Simulation summary

* LiLaGe2 (lithium lanthanum germanide) (space group Pnma), CB electrons: r²SCAN + spin-orbit coupling (remark: The undoped crystal's own electrons and holes change the coefficient by 10 μV/K or more up to 10²¹ per cm³ at 300 K, up to 10²¹ at 600 K and up to 10²¹ at 900 K, and the second set's often at heavier doping and lower temperature too. Those values, of which some even have their sign reversed, hang on the overlap, and on giving electrons and holes the same relaxation time. r2SCAN can close a real gap. HSE06 gives these bands no gap) peak relaxation-time-normalized power factor at 600 K 0.46 ×10¹⁰ W/(m K² s), peak relaxation-time-normalized power factor at 900 K 2.4 ×10¹⁰ W/(m K² s)
* intermetallic SrCo2Ga (space group P63/mmc): r²SCAN bulk modulus B 73 GPa
* Ni14SnSb (nickel tin antimonide) (space group P4/mmm): r²SCAN total magnetic moment per atom 0.00 μB/atom
* BO3PSr3 (space group P63/mmc): the RPA on formation and cohesion (on r²SCAN's orbitals) formation energy in the random phase approximation -2.59 eV atom⁻¹, cohesive energy E_coh from ACFDT-RPA 5.20 eV atom⁻¹
* GaP (110) (F-43m) on top of ZnSnP2 (110) (I-42d): r²SCAN+rVV10 interface separation work (W_sep) 1.95 J m⁻², smallest atom-to-atom distance between the two slabs 2.35 angstrom, dipole-induced energy shift at the interface 0.06 eV
* YRu2Zn2C (yttrium ruthenium zinc carbide) (space group P4/mmm): r²SCAN bulk modulus B 172 GPa
* dravite (Al6B3H4Mg3NaO31Si6): HSE06 optical permittivity ε_opt 2.59, refractive index n 1.61, birefringence magnitude 0.022, reflectivity below the band gap 0.054, electronic polarizability 43.7 Å³ per formula unit; vs experimental value: refractive index 1.65 (dravite, at 589 nm, single value), size of the birefringence 0.018 (dravite tourmaline)
* intermetallic NbW7 (space group P4/mmm): HSE06 density of electronic states g(E) within roughly 0.2 eV on either side of the Fermi level 0.305 states/eV per atom
* Rb2PbCdCl6 (rubidium lead cadmium chloride) (space group Fm-3m): r²SCAN+rVV10 Cd 4d-band center vs. VBM (occupied states) -7.46 eV, Cl 3p orbital occupancy per atom 5.7, Cl 3p-band center vs. VBM (occupied states) -2.20 eV
* intermetallic CsCaBi (space group P4/nmm): r²SCAN shifted to the HSE06 gap + spin-orbit coupling ordinary refractive index at 589 nm 3.44, RI at 589 nm (along c) 3.41
* Sc3O4 (scandium oxide) (space group Fd-3m): r²SCAN (remark: the magnetic order is undecided) total magnetic moment per atom 0.06 μB/atom
* Au2InS2Se (space group Cc): PBEsol density of electronic states g(E) within roughly 0.4 eV on either side of the Fermi level 0.196 states/eV per atom
* NaTlNbCl6 (sodium thallium niobium chloride) (space group P-31c): HSE06 max. abs. magnetic moment per Nb atom (within atomic spheres) 0.64 μB
* Ac2ClI2N (space group Ibam), absolute temperature 300 K: r²SCAN+rVV10 median MFP of heat-carrying phonons 8.5 nm, median group speed of heat-conducting phonon modes 1.6 km/s, thermal-conductivity-weighted median phonon lifetime 7.1 ps
* WB4 (tungsten tetraboride) (space group Immm), [100]–[010] shear strain: +2.25%: HSE06 density of electronic states g(E) within roughly 0.2 eV on either side of the Fermi level 0.063 states/eV per atom, elastic strain energy 4.114 meV atom⁻¹, shear stress τ 6.993 GPa
* HfZrO4 (hafnium zirconate) (space group P2/c): PET-OMAD-S (machine-learned potential) lowest optical-branch frequency at the BZ center (negative for an imaginary mode) 105.7 cm^-1